r²SCAN+rVV10 predicts that AlInN2 (010) [wurtzite (10-10)] deposited on LaN (100) has a work of separation per unit area of 1.48 J m⁻², a minimum atom–atom distance between film and substrate of 2.24 Å and a dipole-induced potential shift at the interface of 1.45 eV.

r2SCAN meta-GGA predicts that Mn2YbSi2 (I4/mmm) has a 400–700 nm absorption cross section per volume of a sphere in water in the small-particle limit of 14 μm²/μm³ and a 700–1350 nm absorption cross section per volume of a sphere in water in the small-particle limit of 5.0 μm²/μm³.